DFT results

NiNbSi in P4/nmm / LDA / volume 13.0 Å^3/atom
Y3AlO6 in Cmc21, electrons / HSE06 + SOC / absolute Seebeck coefficient S(T = 300 K) at doping level N = 1e+18 cm⁻³ -417 μV/K / absolute Seebeck coefficient S(T = 300 K) at doping level N = 1e+19 cm⁻³ -227 μV/K / absolute Seebeck coefficient S(T = 300 K) at doping level N = 1e+20 cm⁻³ -89 μV/K / absolute Seebeck coefficient S(T = 300 K) at doping level N = 1e+21 cm⁻³ -66 μV/K
Y3Pd5 in Cmcm, (111) surface, ending in Y over Y and 2 Pd / r2SCAN / direction-averaged surface stress (tensile positive) 2.6 N/m
Bi₂Pb₃Te₆ in C2/m, (110) surface plane / r²SCAN+rVV10 / γ_surf 0.32 J m⁻²
cotunnite-type calcium hydride, calcium-site silver (Ag_Ca) / HSE06 (remark: further charges may be stable) / E(3+/1+) - E_VBM 1.41 eV / E_CBM - E(3+/1+) 2.64 eV / E(1+/1−) - E_VBM 1.74 eV / E_CBM - E(1+/1−) 2.31 eV
Ca3TeS2 in Immm / r²SCAN+rVV10 / electron effective mass along [010] 0.33 mₑ / electron effective mass along the a axis 0.46 mₑ / electron effective mass m_e* along the c direction 0.50 mₑ
kesterite SnBeCu₂Se₄, (110) surface plane, Se-terminated, with CuSn beneath, from the bulk band edges / HSE06 / E_vac − E_CBM 4.31 eV
TaTi₂C₂N in P6₃/mmc / r2SCAN / magnetic moment per atom 0.00 μB per atom